DFT results

| Formula | Symmetry | System | Method | Remark | Result |
|---|---|---|---|---|---|
| holmium cobalt germanide (HoCo2Ge2) | No. 139 | (103)-oriented surface, outermost layer Co, subsurface Ge | r²SCAN | - | change in distance of the outermost Co atoms from the slab midplane on relaxation -0.41 Å |
| monoclinic Ta$_2$O$_5$(100) on top of tetragonal MgF$_2$(110) | - | - | r2SCAN+rVV10 | - | work of interfacial separation 0.97 J/m2; smallest cross-interface atomic separation 2.01 Å; interface dipole potential -0.21 eV |
| Cs$_2$Li$_2$SiO$_4$ | P-1, triclinic | - | r²SCAN | - | shear modulus 22 GPa; modulus of elasticity in tension 57 GPa |
| Zr$_2$S | P6$_3$/mmc, hexagonal | uniaxial [0001] strain of -0.75% | DFT-LDA | - | wavenumber of the lowest-lying optical phonon at the Brillouin zone centre (negative if imaginary) 78.19 cm-1 |
| cotunnite-type calcium fluoride | - | fluorine-site vacancy, Wyckoff 4c, x = 0.48, y = 0.25, z = 0.84, in the chemical potential limit that most favors the defect | r2SCAN with HSE06 band edges | - | formation energy (charge +1, Fermi level at VBM) -6.69 eV; formation energy (charge 0, Fermi level at VBM) 0.70 eV; formation energy (charge -1, Fermi level at VBM) 9.13 eV |
| RbTi$_2$Br$_9$ | P2/c, monoclinic | bromine self-interstitial | r2SCAN+rVV10 with HSE06 band edges | - | no. of unpaired e⁻ (charge +1) 0.00; no. of unpaired e⁻ (charge 0) 1; no. of unpaired e⁻ (charge -1) 0.00 |
| potassium thorium rhenium nitride (K2ThRe2N6) | No. 12 | - | r2SCAN shifted to the HSE06 gap | - | calculated blueshift of the absorption onset from the bandgap 0.57 eV; direct-transition absorption onset at α = 10 × 10⁴ cm⁻¹ 3.28 eV; optical absorption coefficient for vertical transitions at a wavelength of 589 nm 0.00 per μm; ideal solar cell efficiency for a 0.5 μm thick absorber with direct absorption only 6.4 % |
| Hf$_5$Si$_4$ | P6$_3$/mcm, hexagonal | arsenic at the silicon position (8-fold site), 12.5% As-doped | DFT-LDA | - | density of states within about 0.4 eV of the Fermi energy 0.383 states/eV per atom |
| BiNiSe | Pmn2$_1$, orthorhombic | - | r²SCAN | - | Bi 6s orbital occupancy per atom 1.9; centroid of the occupied Bi 6s PDOS (E$_F$ = 0) -11.17 eV; Bi 6p orbital occupancy per atom 3.0; centroid of the occupied Bi 6p PDOS (E$_F$ = 0) -3.48 eV; Ni 3d orbital occupancy per atom 8.8; centroid of the occupied Ni 3d PDOS (E$_F$ = 0) -2.13 eV |
| low quartz (silica) | - | carbon at the silicon position complexed with hafnium at the silicon position | r²SCAN | C_Si–Hf_Si can rearrange into a lower defect | metastable (-1/0) level relative to the valence band maximum 5.86 eV |
| 71.8ZnO·25.6MgO·2.6In$_2$O$_3$ glass | - | - | r2SCAN+rVV10 | a learned potential made the glass | ρ 4.954 g/cm^3; modulus of elasticity in tension 93.266 GPa; ⟨CN_cation⟩ 4.163; mean bond length 1.993 Å; formation energy relative to the pure elements -1.846 eV/atom |
| hexagonal TaB$_2$(0001)/tetragonal AlGaAs$_2$(112) [zincblende (110)] interface | - | - | r2SCAN+rVV10 with HSE06 band edges | this method failed a lab check: a barrier's change between two metals on one substrate | barrier height Φ$_{Bn}$ 0.47 eV; barrier height Φ$_{Bp}$ 1.28 eV |